melt-quenched amorphous zinc silicon gallium oxide (Si/(Zn+Si+Ga) = 0.14, Ga/(Zn+Si+Ga) = 0.11) by r²SCAN (remark: a learned potential made the glass) => zero-frequency dielectric constant 11.146
melt-quenched amorphous hafnium aluminum oxide (Al/(Hf+Al) = 0.35) by r²SCAN (remark: a learned potential made the glass) => zero-frequency dielectric constant 15.302
melt-quenched amorphous SiZrON (30.6 at.% Si, 5.8 at.% Zr, 45.2 at.% O and 18.4 at.% N) by r²SCAN (remark: a learned potential made the glass) => zero-frequency dielectric constant 7.207
amorphous Al79Si21 oxide by r²SCAN (remark: a learned potential made the glass) => zero-frequency dielectric constant 7.706